First-principles data

r2SCAN+U run on AgCoF₆ (P1̄) finished: energy of formation = -1.59 eV/atom
PET-OMAD-S (machine-learned potential) run on Hg₃ZnS₃Te (R3m) finished: energy of formation = -0.28 eV/atom
GGA-PBE run on iridarsenite (IrAs₂) finished: energy of formation = -0.47 eV/atom
rVV10 run on WHfS₂Se₂ (R3m) finished: energy of formation = -0.91 eV/atom